Calculated properties

At the DFT-r2SCAN level, BaInSn3 in Cmcm shows a B_0 of 42 GPa.
According to DFT-r2SCAN, In7AlP8 in F-43m has a B_0 of 71 GPa.
At the DFT-PBEsol level, orthorhombic GaInScZn in Pmmm shows a B_0 of 82 GPa.
At the DFT-r2SCAN level, hexagonal CuGaZr in P6₃/mmc shows a B_0 of 132 GPa.
According to DFT-r2SCAN, hexagonal Ni₃ScSi₂ in P6/mmm has a B_0 of 177 GPa.
At the DFT-r2SCAN level, orthorhombic Ag₃Al in Pmmn shows a B_0 of 109 GPa.
At the DFT-PBEsol level, W6ZnSi in Pm-3 shows a B_0 of 285 GPa.
At the DFT-r2SCAN level, orthorhombic As₂CaLaRh₂ in Imm2 shows a B_0 of 103 GPa.